DFT results

r2SCAN predicts that KPuO5C [P63/mmc, #194] (300 K) has a volumetric specific heat at constant volume of 2.09 MJ/(m³ K).
mBEEF gives a neutral Al antisite on the Mg site (16-fold site) in Al9Mg5 [R-3m, #166] (56 atoms/cell) a DOS near EF (about ±0.4 eV) of 0.393 states/eV per atom.
r2SCAN gives Ga3AuZr4 [Pmm2, #25] (remark: metallic, and in good metals electrons carry most of the heat) a K/G of 2.41, a longitudinal wave speed cL of 4.89 km/s, a S-wave velocity VS of 2.53 km/s, a Debye sound velocity vD of 2.83 km/s, a Debye characteristic temperature of 312 K and a minimum lattice thermal conductivity κ_min of 0.76 W/m·K.
HISS predicts that the (001) surface of TaRh2 [Cmcm] (5.8 Å film) has a calculated Eg of 0.00 eV.